DFT results

| compound | space group | theory | result |
|---|---|---|---|
| Be₃Ir | P6₃/mmc, #194 | r2SCAN | volume of the conventional unit cell (Z = 2) 76.00 Å³ |
| ThCdAs2 | P3m1 | r2SCAN+rVV10 | volume of the conventional unit cell (4 atoms) 112.6 Å³; volume per atom 28.14 Å³ |
| InCu₄Mg | F4̄3m, #216 | PET-OMat-S (machine-learned potential) | volume of the conventional unit cell 351.5 Å³; number of formula units Z 4 |
| WNiBiNaO₆ | P2₁, #4 | HSE06 | volume of the conventional unit cell (20 atoms) 235.8 Å³ |
| SrGa2S4 | Fddd | PBE+D3 | volume of the conventional unit cell 5170 Å³; number of formula units Z 32; volume per atom 23.08 Å³ |
| PtRh₄Ti | F4̄3m, #216 | PBEsol | volume of the conventional unit cell 354.1 Å³; number of atoms in the cell 24; volume per atom 14.75 Å³ |
| Al₃CuIrMo | P2/m, #10 | PBEsol | volume of the conventional unit cell 101.3 Å³; number of atoms in the cell 6; volume per atom 16.89 Å³ |
| SnIn | Cmme, #67 | rev-vdW-DF2 | volume of the conventional unit cell 229.2 Å³; number of formula units Z 4 |
| Rh₂MnYLa | Pmmm, #47 | SevenNet-l3i5 (machine-learned potential) | volume of the conventional unit cell 212.7 Å³; number of formula units Z 2; volume per atom 21.27 Å³ |
| Cu4O3 | I41/amd | r2SCAN+U+rVV10 | volume of the conventional unit cell (28 atoms) 329.3 Å³ |
| half-Heusler BiNiLu | F4̄3m, #216 | r2SCAN | volume of the conventional unit cell 257.0 Å³; number of atoms in the cell 12; volume per atom 21.42 Å³ |
| Zr5O2S8 | C2/m | r2SCAN+rVV10 | volume of the conventional unit cell 627.9 Å³; number of formula units Z 2 |
| HfSn2PtS8 | C2/m | r2SCAN | volume of the conventional unit cell 546.8 Å³; number of formula units Z 2 |
| Al₆NAs₅ | R3, #146 | HSE06 | volume of the conventional unit cell (hexagonal axes, Z = 3) 721.2 Å³ |
| ordered LiCl₀.₂₅I₀.₇₅ | P3m1, #156 | PBE+D3(BJ) | volume of the conventional unit cell (8 atoms) 221.3 Å³ |
| ZrSe | I4₁md, #109 | GFN1-xTB (tight binding) | volume of the conventional unit cell (8 atoms) 176.7 Å³ |
| Ni₅Hf | Cmmm, #65 | r2SCAN | volume of the conventional unit cell (Z = 2) 142.7 Å³ |
| MoCa₃O₆ | C2/m, #12 | PET-OMAD-S (machine-learned potential) | volume of the conventional unit cell 257.0 Å³; number of atoms in the cell 20; volume per atom 12.85 Å³ |
| Al₄SbPAs₂ | Pm, #6 | LDA | volume of the conventional unit cell 184.9 Å³; number of formula units Z 1 |
| KNO₂ | Imm2, #44 | PBEsol | volume of the conventional unit cell (8 atoms) 147.4 Å³; volume per atom 18.42 Å³ |
| RhRuP | F4̄3m, #216 | SevenNet-l3i5 (machine-learned potential) | volume of the conventional unit cell 175.4 Å³; number of atoms in the cell 12 |
| Cu₂FeBaAs₂ | Cmcm, #63 | r2SCAN | volume of the conventional unit cell (24 atoms) 474.2 Å³ |
| MoV₂Si | P4₂/mmc, #131 | r2SCAN | volume of the conventional unit cell (Z = 2) 107.3 Å³ |
| Mo₄GaSe₄S₄ | F4̄3m, #216 | r2SCAN | volume of the conventional unit cell (52 atoms) 1034 Å³ |
| InScSe₂ | R3̄m, #166 | vdW-DF-cx | volume of the conventional unit cell (hexagonal axes, Z = 3) 295.0 Å³ |
| Hf₂AlLiO₆ | P4/mmm, #123 | r2SCAN | volume of the conventional unit cell (Z = 1) 127.9 Å³ |
| RhRbS₂ | R3̄m, #166 | PBEsol | volume of the conventional unit cell (hexagonal axes) 244.6 Å³; number of formula units Z 3 |
| Tc₂Mg₅ | P6₃/mmc, #194 | r2SCAN | volume of the conventional unit cell 535.9 Å³; number of formula units Z 4 |
| MgAlGaO4 | Imma | LDA | volume of the conventional unit cell (28 atoms) 274.5 Å³ |
| Cs2AgGaCl6 | Fm-3m | PBE | volume of the conventional unit cell 1139 Å³; number of atoms in the cell 40 |
| Zr₃Hf₃GeSi₂ | P6̄2m, #189 | PBEsol | volume of the conventional unit cell 171.8 Å³; number of atoms in the cell 9; volume per atom 19.09 Å³ |
| Nb3N | P21/m | r2SCAN | volume of the conventional unit cell 120.3 Å³; number of atoms in the cell 8; volume per atom 15.04 Å³ |